Computed values

Au3 Zn5 Zr2 (space group Cmc21) by r²SCAN => total spin moment 0.37 μB per formula unit
Al2 Cr1 O6 Sc1 (space group R3) by r2SCAN+U => total spin moment 0.00 μB per formula unit
As3 Ga1 O6 (space group Cmc21) by r2SCANh => total spin moment 0.00 μB per formula unit
TiSi2O6 (space group C2) by r²SCAN => total spin moment 0.00 μB per formula unit
MnCo2Pd3Ni9 (space group Cm) by GAM (remark: another spin order may be lower) => total spin moment 14.0 μB per formula unit
Ag1 Co1 (space group P-6m2) by LAK (remark: another spin order may be lower) => total spin moment 1.73 μB per formula unit
Eu1 Ga1 Si1 (space group P63/mmc) by PBEsol (remark: other calculations of this phase find no net moment) => total spin moment 6.92 μB per formula unit
PuNi3-type YNi3 by r²SCAN => total spin moment 0.6 μB per formula unit
B2 Cr1 Ga1 O6 (space group R-3) by r2SCAN+U => total spin moment 3.0 μB per formula unit
Ba1 In2 Te4 (space group I422) by r2SCAN+rVV10 => total spin moment 0.00 μB per formula unit
Cu1 O2 Zn1 (space group P3m1) by rVV10 => total spin moment 0.00 μB per formula unit
Cs1 P3 Pa2 (space group P-3m1) by r²SCAN => total spin moment 0.00 μB per formula unit